Pd2Co3In3 (P-62m), on the lattice of Pd2Au3In3 / PBEsol+DMFT / largest lasting moment of a d shell in the paramagnet: 1.684 μB / largest instantaneous moment of a d shell: 1.892 μB
Y2O2(SeO4) (I4_1/acd) / r²SCAN shifted to the HSE06 gap / onset of direct absorption at 1 per μm: 5.22 eV / calculated onset above band gap: 0.47 eV / onset of direct absorption at 10 per μm: 5.73 eV / direct absorption at 589 nm: 0.00 per μm / efficiency of an ideal solar cell 0.5 μm thick by direct absorption: 0.0 %
Bi2MgSe4 (R-3m), Li on Mg's site / r²SCAN+rVV10 with HSE06 band edges / transition level above valence band (0/-1): 0.01 eV / transition level below conduction band (0/-1): 1.19 eV
SrPbHf2O6 (Imm2), -1.5% biaxial strain in the (100) plane / r²SCAN+rVV10 / calculated band gap: 4.0 eV